Computed values

Task: estimate the r²SCAN result for Mo3Nb3Pt2 (space group R32).
Answer: conventional cell volume (hexagonal axes) 393.5 Å³ and number of formula units Z 3

Q: What does GGA-PBEsol give for Rh9Ta2Pu (space group P-3m1, No. 164)?
A: The unit-cell volume (12 atoms) is 176.1 Å³.

Task: estimate the r²SCAN result for Li2BaO2 (space group I4_1/amd, No. 141).
Answer: volume of the unit cell 316.8 Å³, number of atoms in the cell 20 and volume per atom 15.84 Å³

Q: What does GGA-PBEsol give for PbSiGe6 (space group Amm2, No. 38)?
A: The conventional cell volume is 396.3 Å³ and the number of atoms in the cell is 16.

Task: estimate the PBE+D3(BJ) result for Pt2S2SeTe (space group P3m1).
Answer: conventional cell volume 116.3 Å³, number of formula units Z 1 and volume per atom 19.39 Å³

Task: estimate the GGA-PBEsol result for Cd2Sr (space group Imma, No. 74).
Answer: unit cell volume (Z = 4) 334.2 Å³

Task: estimate the mBEEF result for chalcopyrite CdSiSb2.
Answer: unit cell volume (Z = 4) 480.1 Å³

Q: What does PET-OMat-S (machine-learned potential) give for IrCo3Ru2 (space group P-3m1)?
A: The volume of the conventional unit cell (6 atoms) is 76.46 Å³.

Task: estimate the PET-OMat-S (machine-learned potential) result for Pd3V2 (space group P2_1/m, No. 11).
Answer: unit cell volume 145.2 Å³ and number of atoms in the cell 10

Task: estimate the GGA-PBEsol result for FeCo3Hf2 (space group R-3m, No. 166).
Answer: cell volume V (hexagonal axes) 235.8 Å³, number of atoms in the cell 18 and volume per atom 13.10 Å³

Task: estimate the MACE-MPA-0 (machine-learned potential) result for GaIn3N3Sb (space group Pmm2, No. 25).
Answer: unit cell volume 144.4 Å³ and number of atoms in the cell 8

Task: estimate the GGA-PBEsol result for AlAgRb2I6 (space group Fm-3m, No. 225).
Answer: volume of the unit cell 1483 Å³ and number of formula units Z 4